Simulation summary

r2SCAN predicts that orthorhombic AgIn₄Sn (space group Fddd, orthorhombic) has an optical reflectivity R at 450 nm of 85 %, an optical reflectivity R at 550 nm of 85 %, an optical reflectivity R at 633 nm of 86 % and an optical reflectivity R at 650 nm of 86 %.

r2SCAN predicts that monoclinic Pt₂Cu₃Au₂ (space group C2/m, monoclinic) (remark: metallic, and in good metals electrons carry most of the heat) has a ratio of bulk modulus to shear modulus of 4.15, a compressional wave velocity of 3.89 km/s, a shear sound velocity of 1.66 km/s, a Debye-averaged speed of sound of 1.88 km/s, a TD of 229 K and a minimal lattice thermal conductivity (k_min) of 0.68 W/m·K.

r²SCAN with HSE06 band edges gives an oxygen interstitial in Rh₂O₃(II) a 0–0 transition energy for electron capture starting from charge state +2 of 1.61 eV, a relaxation energy E_rel (electron capture, initial charge +2) of 0.11 eV, an average phonon energy for electron capture in charge state +2 of 48 meV, a lower bound on the electron–phonon coupling strength (Huang–Rhys S) for electron capture at defect charge +2 of 2.2, a classical electron capture barrier ΔEb (initial charge +2) of 5.15 eV and a PL peak position for radiative electron capture by the +2 charge state of 1.50 eV.

r2SCAN gives LiNbO3-type MgTiO₃ a directionally averaged hole effective mass (harmonic mean) of 1.927 m_e and a 50th-percentile optical transition energy of 6.979 eV.

HSE06 + spin-orbit coupling predicts that conduction electrons in sulfohalite (Na₆(SO₄)₂ClF) has a Seebeck coefficient S at T = 300 K and doping concentration 1e+18 cm⁻³ of -417 μV/K, a Seebeck coefficient S at T = 300 K and doping concentration 1e+19 cm⁻³ of -225 μV/K and a Seebeck coefficient S at T = 300 K and doping concentration 1e+20 cm⁻³ of -75 μV/K.

r²SCAN with HSE06 band edges predicts that interstitial H in BaGa(BO3)F2 (space group P63/m) (in the growth that favours it most) has an energy of formation for net charge +1 with the electron chemical potential at the VBM of -2.24 eV and an energy of formation for net charge -1 with the electron chemical potential at the VBM of 7.33 eV.

HSE06 predicts that dysprosium substituting for cadmium in monoclinic Cu₂CdGeTe₃S (space group Cm, monoclinic) (remark: 4f levels left out) has a (0/+) level relative to the valence band maximum of 0.74 eV and a (0/+) level's depth below the conduction band minimum of 0.02 eV.

r²SCAN+rVV10 predicts that rhombohedral CrTa₂Se₂S₄ (space group R3m, rhombohedral) has a net magnetization of 0.001 T and a spin polarization at the Fermi level of 0.0 %.

r2SCAN gives monoclinic MnRhTiSe₄ (space group Cm, monoclinic) a shear modulus of 32.5 GPa, a modulus of elasticity in tension of 84.1 GPa, a Poisson's ratio σ of 0.29, a D_calc of 6.25 g/cm3, an incompressibility K of 67.4 GPa and an elastic anisotropy index Aᵁ of 0.27.

r²SCAN+rVV10 predicts that tetragonal In₄PbBi₃ (space group I4/mcm, tetragonal) has a shear modulus of 12 GPa and a modulus of elasticity in tension of 33 GPa.

HSE06 + spin-orbit coupling gives hole carriers in tetragonal Zn₃P₂S₈ (space group P4̄n2, tetragonal) a highest power factor normalised by the relaxation time at 600 K of 10 ×10¹⁰ W/(m K² s) and a highest power factor normalised by the relaxation time at 900 K of 14 ×10¹⁰ W/(m K² s).

r2SCAN gives 121Sb Mössbauer spectroscopy of monoclinic TlSbB₂O₆ (space group Cc, monoclinic) an antimony isomer shift referenced to InSb of 9.05 mm/s, a Mössbauer quadrupole coupling of antimony of 3.31 mm/s, an electric field gradient (EFG) Vzz at antimony nuclei of -7.55 ×10²¹ V/m² and a quadrupole asymmetry parameter for antimony of 0.78.

r2SCAN predicts that hexagonal BaAlSn (space group P6̄m2, hexagonal) has an electric field gradient (EFG) Vzz at barium nuclei of 1.85 ×10²¹ V/m², a quadrupole asymmetry parameter for barium of 0.00, a modulus of the barium nuclear quadrupole coupling e²Qq/h of 10.6 MHz, a highest Ba NQR frequency of 5.29 MHz, an electric field gradient (EFG) Vzz at aluminum nuclei of -0.18 ×10²¹ V/m² and a quadrupole asymmetry parameter for aluminum of 0.00.

r²SCAN with HSE06 band edges gives Tl on ZnO(10-10) (remark: this method failed its lab check) a Schottky barrier Φn of 0.08 eV and a Schottky barrier Φp of 2.42 eV.

HSE06 predicts that tetragonal Al₄P₃As (space group P4̄m2, tetragonal) ((001) plane strained biaxially by +2%, remaining dimensions unchanged) has a min. optical phonon freq. at Γ (imag. as negative) of 105.6 cm^-1.

r2SCAN gives monoclinic Sr₂NiZn₂ (space group C2/m, monoclinic) a 4d-projected local density of states at the Fermi level per eV per strontium atom of 0.73, a 3d-projected local density of states at the Fermi level per eV per nickel atom of 0.48 and a 3d-projected local density of states at the Fermi level per eV per zinc atom of 0.008.

r²SCAN+U predicts that GeMoO4 (space group I41md) has an effective valence band density of states (300 K) of 2.2e+20 cm⁻³, a ΔE to next VB (same spin) of 0.00 eV and an energy spacing ΔE between the α- and β-spin valence-band tops of 1.40 eV.

r²SCAN+U gives monoclinic ZnNiF₅ (space group C2/c, monoclinic) (remark: elastically unstable) an elastic tensor component C46 of 12.0 GPa.

r2SCAN predicts that tetragonal Ba₃Sc₂Cr₂As₂O₅ (space group I4/mmm, tetragonal) has an a of 4.171 Å, a unit-cell parameter c of 28.96 Å, a D_calc of 5.509 g/cm3, a mean nearest-neighbor separation of 2.352 Å, a shortest bond length from As to its first coordination sphere of 2.556 Å and a first-shell As bond distance (max.) of 2.556 Å.

r2SCAN predicts that orthorhombic Sr₂TaN₃ (space group Cmc2₁, orthorhombic) has a wavenumber of the most intense Raman band of 403 cm^-1, an integrated intensity of the strongest Raman line as a percentage of the total of 30, a Raman efficiency dS/dΩ of the most intense line of 230 ×10⁻⁹ per cm per sr, a combined scattering efficiency of all Raman-active modes of 790 ×10⁻⁹ per cm per sr and an average electronic permittivity εel of 4.88.

r2SCAN predicts that orthorhombic YIrAl₂ (space group Cmcm, orthorhombic) has a Bader partial charge averaged over Y sites of 1.70 e, a Bader partial charge averaged over Ir sites of -4.29 e and a Bader partial charge averaged over Al sites of 1.29 e.

r2SCAN gives the yttrium-yttrium pair (Y_La–Y_La) in A-type La₂O₃ a (0/+) level relative to the valence band maximum of -0.06 eV and a (-/0) level relative to the valence band maximum of 4.36 eV.

r2SCAN predicts that tetragonal Y₂CrAgC (space group P4/mmm, tetragonal) has an ωp of 3.25 eV, a r.m.s. Fermi speed of 4.69 ×10⁵ m/s, a ρ·λ of 22.9 ×10⁻¹⁶ Ω m², a minimum unscreened plasma frequency of 2.83 eV, a maximum plasma energy ħω_p of 3.96 eV and a resistivity–mean free path product along the best axis of 16.5 ×10⁻¹⁶ Ω m².

r²SCAN+SOC gives hexagonal YRh₂Sn (space group P6₃/mmc, hexagonal) a DOS within ~0.4 eV of EF of 0.707 states/eV per atom.